First-principles data

tetragonal tantalum tetratelluride (TaTe4) (space group P4/mcc) was studied in r2SCAN meta-GGA, where its total magnetic moment per formula unit equals 0.00 μB.
Within DFT (PBE), hexagonal Sn2Fe3Sb (space group P6/mmm) is found to have a total magnetic moment per formula unit of 0.00 μB.
Within DFT-LDA, tetragonal Mn2VGe (space group P4/mmm) is found to have a total magnetic moment per formula unit of 0.83 μB.
Within r2SCAN+rVV10, trigonal manganese(II) chloride (MnCl2) (space group P-3m1) is found to have a total magnetic moment per formula unit of 0.00 μB.
NiRh2Ir (space group P4mm) was studied in r2SCAN meta-GGA (remark: the magnetic order is undecided), where its total magnetic moment per formula unit equals 0.61 μB.
Within MS2, FeSO4 (space group Pnma) (remark: in its own antiferromagnetic order) is found to have a total magnetic moment per formula unit of 0.00 μB.
Within PBE+U, GdRuSi3 (space group Pm-3m) (remark: another spin order may be lower) is found to have a total magnetic moment per formula unit of 2.33 μB.
Within r2SCAN meta-GGA, monoclinic NbLaBa2O6 (space group C2/m) is found to have a total magnetic moment per formula unit of 0.00 μB.
Within r2SCAN meta-GGA, rhombohedral Rh2CaSr7O12 (space group R32) is found to have a total magnetic moment per formula unit of 2.00 μB.
cubic Ru3LaC (space group Pm-3m) was studied in r2SCAN+rVV10, where its total magnetic moment per formula unit equals 0.00 μB.
trigonal HfZn2S4 (space group P-3m1) was studied in r2SCAN+rVV10, where its total magnetic moment per formula unit equals 0.00 μB.
O'3-sodium nickel oxide was studied in r2SCAN+U, where its total magnetic moment per formula unit equals 0.00 μB.
Lu11Ge10 (space group I4/mmm) was studied in r2SCAN meta-GGA, where its total magnetic moment per formula unit equals 0.00 μB.
Within r2SCANh, ZnIn2S4 (space group I-4) is found to have a total magnetic moment per formula unit of 0.00 μB.
orthorhombic Mo2WScLiO8 (space group Cmc21) was studied in HSE06 hybrid DFT, where its total magnetic moment per formula unit equals 0.00 μB.
BiSc6Se4 (space group Cmcm) was studied in r2SCAN+rVV10, where its total magnetic moment per formula unit equals 0.00 μB.